Computed values

| Compound | Space group | Method | Result |
|---|---|---|---|
| TlCdI3 | Pnma | r²SCAN+rVV10 | conduction-band density-of-states effective mass 1.5 m0; CB effective density of states at room temperature 4.5e+19 cm^-3; energy separation between the two lowest conduction bands 0.00 eV; effective mass of a hole (m*h) 1.0 m0; mdh* 1.6 m0; effective density of states in the valence band at room temperature 5.2e+19 cm^-3 |
| C13H10F2N2O3 | P-1 | r²SCAN+rVV10 | conduction-band density-of-states effective mass 5.3 m0; CB effective density of states at room temperature 3.1e+20 cm^-3; energy separation between the two lowest conduction bands 0.05 eV; effective mass of a hole (m*h) 19 m0; mdh* 14 m0; effective density of states in the valence band at room temperature 1.3e+21 cm^-3 |
| Ba4CeV3O12 | Im-3m | r²SCAN+U | conduction-band density-of-states effective mass 6.6 m0; CB effective density of states at room temperature 4.3e+20 cm^-3; splitting between the lowest CB and the next like-spin CB 0.00 eV; E_CBM(opposite spin) − E_CBM 0.22 eV; effective mass of a hole (m*h) 4.0 m0; mdh* 5.7 m0 |
| Pd2N2F3 | C2/m | r²SCAN+rVV10 | conduction-band density-of-states effective mass 3.6 m0; CB effective density of states at room temperature 1.7e+20 cm^-3; splitting between the lowest CB and the next like-spin CB 0.44 eV; effective mass of a hole (m*h) 1.8 m0; mdh* 6.2 m0; effective density of states in the valence band at room temperature 3.9e+20 cm^-3 |
| Ba3Lu2IrO9 | P-3m1 | DFT (r2SCAN) | conduction-band density-of-states effective mass 5.6 m0; CB effective density of states at room temperature 3.3e+20 cm^-3; splitting between the lowest CB and the next like-spin CB 0.07 eV; effective mass of a hole (m*h) 3.1 m0; mdh* 7.1 m0; effective density of states in the valence band at room temperature 4.8e+20 cm^-3 |
| C26H34Br2N2 | P-1 | r²SCAN+rVV10 | conduction-band density-of-states effective mass 5.7 m0; CB effective density of states at room temperature 3.4e+20 cm^-3; energy separation between the two lowest conduction bands 0.02 eV; mdh* 19 m0; effective density of states in the valence band at room temperature 2.1e+21 cm^-3; energy offset between the first and second valence bands 0.09 eV |
| LiFeI4 | P-42c | r²SCAN+U+rVV10 | conduction-band density-of-states effective mass 8.9 m0; CB effective density of states at room temperature 6.6e+20 cm^-3; splitting between the lowest CB and the next like-spin CB 0.00 eV; effective mass of a hole (m*h) 2.5 m0; mdh* 3.7 m0; effective density of states in the valence band at room temperature 1.8e+20 cm^-3 |
| Cs4CaSn3Br12 | Im-3m | r²SCAN+rVV10 | conduction-band density-of-states effective mass 1.3 m0; CB effective density of states at room temperature 3.6e+19 cm^-3; energy separation between the two lowest conduction bands 0.00 eV; effective mass of a hole (m*h) 0.21 m0; mdh* 0.19 m0; effective density of states in the valence band at room temperature 2.1e+18 cm^-3 |